DFT (r2SCAN) run on Au4CaLaZn2 [No. 123] finished: ε″ (interband, 0.5 eV) = 105, ε″ (interband, 0.75 eV) = 54, ε″ (interband, 1 eV) = 35, ε″ (interband, 1.25 eV) = 30, ε″ (interband, 1.5 eV) = 21, ε″ (interband, 2 eV) = 10
DFT (r2SCAN) run on AlMg4Sc5 [No. 123] finished: ε″ (interband, 3 eV) = 7.4, ε″ (interband, 5 eV) = 8.3
DFT (r2SCAN) run on Ba2AuSi3 [Fmmm] finished: ε″ (interband, 0.5 eV) = 10, ε″ (interband, 0.75 eV) = 26, ε″ (interband, 1 eV) = 15, ε″ (interband, 1.25 eV) = 12, ε″ (interband, 1.5 eV) = 14, ε″ (interband, 2 eV) = 14
DFT (r2SCAN) run on BiSc2Sn3 [No. 141] finished: ε″ (interband, 0.5 eV) = 95, ε″ (interband, 0.75 eV) = 57, ε″ (interband, 1 eV) = 42, ε″ (interband, 1.25 eV) = 33, ε″ (interband, 1.5 eV) = 27, ε″ (interband, 2 eV) = 21
DFT (r2SCAN) run on AsCNbTi [No. 187] finished: ε″ (interband, 3 eV) = 14, ε″ (interband, 5 eV) = 10
DFT (r2SCAN) run on SrCaGaGe [Amm2] finished: ε″ (interband, 3 eV) = 12, ε″ (interband, 5 eV) = 5.4
DFT (r2SCAN) run on GdNiSi2 [Cmcm] finished: ε″ (interband, 3 eV) = 13, ε″ (interband, 5 eV) = 9.6
r²SCAN+rVV10 run on ordered SrSnAs0.5P0.5 [No. 99] finished: ε″ (interband, 3 eV) = 7.9, ε″ (interband, 5 eV) = 9.5
DFT (r2SCAN) run on Ca3GaIn [No. 63] finished: ε″ (interband, 0.5 eV) = 47, ε″ (interband, 0.75 eV) = 33, ε″ (interband, 1 eV) = 21, ε″ (interband, 1.25 eV) = 22, ε″ (interband, 1.5 eV) = 16, ε″ (interband, 2 eV) = 8.4
DFT (r2SCAN) run on Ca3Cd2In [No. 65] finished: ε″ (interband, 3 eV) = 6.4, ε″ (interband, 5 eV) = 3.2
DFT (r2SCAN) run on P3SiZr2 [No. 115] finished: ε″ (interband, 0.5 eV) = 24, ε″ (interband, 0.75 eV) = 19, ε″ (interband, 1 eV) = 22, ε″ (interband, 1.25 eV) = 18, ε″ (interband, 1.5 eV) = 15, ε″ (interband, 2 eV) = 17
DFT (r2SCAN) run on Li2CdPb [Fm-3m] finished: ε″ (interband, 3 eV) = 5.5, ε″ (interband, 5 eV) = 3.4
r²SCAN+rVV10 run on AsGe2Te3 [No. 71] finished: ε″ (interband, 0.5 eV) = 63, ε″ (interband, 0.75 eV) = 99, ε″ (interband, 1 eV) = 147, ε″ (interband, 1.25 eV) = 83, ε″ (interband, 1.5 eV) = 54, ε″ (interband, 2 eV) = 25
DFT (r2SCAN) run on As4BaCo6 [No. 139] finished: ε″ (interband, 0.5 eV) = 47, ε″ (interband, 0.75 eV) = 43, ε″ (interband, 1 eV) = 36, ε″ (interband, 1.25 eV) = 27, ε″ (interband, 1.5 eV) = 22, ε″ (interband, 2 eV) = 14
DFT (r2SCAN) run on Co3GaSc4 [No. 123] finished: ε″ (interband, 3 eV) = 17, ε″ (interband, 5 eV) = 8.5
DFT (r2SCAN) run on CuMgSn [No. 186] finished: ε″ (interband, 3 eV) = 15, ε″ (interband, 5 eV) = 4.8